GaZnAg2 [Cmmm]
functional: DFT-r2SCAN
volume of the unit cell: 129.5 Å³
number of formula units Z: 2

PbSH2 [Cm]
functional: rev-vdW-DF2
cell volume V: 181.0 Å³
number of formula units Z: 2